Simulation summary

Calculations on 51R-silicon carbide with non-SCC DFTB (tight binding) yield a cell volume V (hexagonal axes) of 1075 Å³, a number of atoms in the cell of 102 and a volume per atom of 10.54 Å³.

With rSCAN, we obtain for cubic MgNi2Al [Fm-3m, #225] a volume of the conventional unit cell of 200.7 Å³, a number of atoms in the cell of 16 and a volume per atom of 12.55 Å³.